First-principles data

| Crystal | Symmetry | Method | Result |
|---|---|---|---|
| strontium terbium selenide SrTb2Se4 | No. 62 | r2SCAN+rVV10 | unit-cell volume 772.8 Å³; number of formula units Z 4 |
| nickel tantalum telluride Ni2TaTe3 | No. 11 | r2SCAN+rVV10 | cell volume 273.2 Å³; number of formula units Z 2 |
| CrTiSiO5 | No. 2 | r2SCAN+U | conventional cell volume (Z = 4) 334.7 Å³ |
| rubidium scandium chloride RbSc8Cl8 | No. 166 | GGA-PBEsol | volume of the unit cell (hexagonal axes, 51 atoms) 1335 Å³ |
| Ga2AlSbTe6 | No. 1 | r2SCAN+rVV10 | cell volume V (40 atoms) 1300 Å³; volume per atom 32.49 Å³ |
| (CH7N4)2(C3H2N8) | No. 4 | r²SCAN | unit cell volume 663.8 Å³; number of atoms in the cell 74; volume per atom 8.970 Å³ |
| ordered In0.2Al0.8Sb | No. 160 | GGA-PBEsol | cell volume (hexagonal axes) 910.0 Å³; number of atoms in the cell 30; volume per atom 30.33 Å³ |
| potassium strontium plutonium chloride KSr2PuCl8 | No. 10 | r2SCAN+rVV10 | volume of the conventional unit cell 379.7 Å³; number of atoms in the cell 12; volume per atom 31.64 Å³ |
| Au-Sn compound AuSn2 | No. 225 | GGA-PBEsol | unit cell volume 297.8 Å³; number of formula units Z 4; volume per atom 24.82 Å³ |
| fcc Ir | Fm-3m | GFN1-xTB (tight binding) | unit cell volume (4 atoms) 60.95 Å³ |
| Nb-Mn-Pb compound NbMnPb | No. 189 | GGA-PBEsol | unit cell volume 164.8 Å³; number of atoms in the cell 9 |
| TiTaV2O6 | R3 | MACE-MPA-0 (machine-learned potential) | unit cell volume (hexagonal axes, 30 atoms) 338.9 Å³ |
| Sr-Li-Au-In compound Sr2LiAuIn4 | No. 38 | MACE-MPA-0 (machine-learned potential) | unit cell volume 423.6 Å³; number of formula units Z 2 |
| ullmannite-type IrSbSe | - | HSE | cell volume V (Z = 4) 237.1 Å³ |
| Sr-Ca-Rh-Zn compound SrCaRh3Zn | No. 160 | PET-OMat-S (machine-learned potential) | cell volume V (hexagonal axes, 18 atoms) 341.0 Å³ |
| TaPtGe | Pnma | HSE | cell volume 190.6 Å³; number of atoms in the cell 12 |
| Cd4Zn2Se2Te3S | No. 1 | PET-MAD-S 1.6 (machine-learned potential) | unit cell volume (12 atoms) 347.0 Å³; volume per atom 28.91 Å³ |
| tetragonal CaTiO3 | No. 140 | MACE-MPA-0 (machine-learned potential) | volume of the conventional unit cell 230.4 Å³; number of formula units Z 4 |
| CaIn2S4 | I422 | r²SCAN | cell volume (14 atoms) 345.0 Å³ |
| LaAlSn | P-6m2 | LDA | cell volume (Z = 1) 75.78 Å³; volume per atom 25.26 Å³ |
| CO2 | No. 60 | rVV10 | unit cell volume 166.8 Å³; number of formula units Z 4 |
| hexagonal ZrP | P63/mmc | SCAN | unit cell volume 148.7 Å³; number of atoms in the cell 8 |
| NbWN2Cl2 | Cm | LDA | unit cell volume 174.3 Å³; number of formula units Z 2; volume per atom 14.53 Å³ |
| Nb-Al compound Nb3Al5 | No. 47 | GGA-PBEsol | volume of the conventional unit cell 128.3 Å³; number of formula units Z 1 |